[r2SCAN+rVV10 with HSE06 band edges] rhombohedral ScInSe2 (R3m), fluorine substituting for selenium, Wyckoff 3a (0, 0, 0.4), at the chemical potential limit that most favors the defect (remark: further charges may be stable): formation energy with the Fermi level at midgap = 0.99 eV
[r2SCAN with HSE06 band edges] monoclinic RhSnS (P2_1/c), selenium substituting for sulfur, in the growth limit that most favours this defect: formation energy with the Fermi level at midgap = 0.18 eV
[r2SCAN with HSE06 band edges] wollastonite (calcium metasilicate) (P-1), hydrogen at an interstitial site, in the growth limit that most favours this defect: formation energy with the Fermi level at midgap = 1.06 eV
[r2SCAN with HSE06 band edges] SrGaAlS4 (P4/nbm), F on S's site, in the growth that favours it most: formation energy with the Fermi level at midgap = 0.79 eV
[r2SCAN with HSE06 band edges] Ba2Bi2O7 (Imma), N on O's site, site 4e at 0 0.25 0.85, in equilibrium with the phases into which the crystal would decompose (remark: further charges may be stable): formation energy with the Fermi level at midgap = 3.33 eV
[r2SCAN with HSE06 band edges] orthorhombic scandium(III) sulfide (Sc2S3) (Fddd), scandium interstitial, in the growth limit that most favours this defect (remark: further charges may be stable): formation energy with the Fermi level at midgap = -2.00 eV
[r2SCAN with HSE06 band edges] trigonal Sr3Al3Ge2SbO14 (P321), strontium monovacancy, in the growth limit that most favours this defect (remark: further charges may be stable): formation energy with the Fermi level at midgap = 2.48 eV
[r2SCAN with HSE06 band edges] rhombohedral magnesium orthotellurate (Mg3TeO6) (R3), oxygen monovacancy, Wyckoff position 9b at (0.05, 0.37, 0.28), most favourable chemical potential limit for the defect (remark: further charges may be stable): formation energy with the Fermi level at midgap = 2.13 eV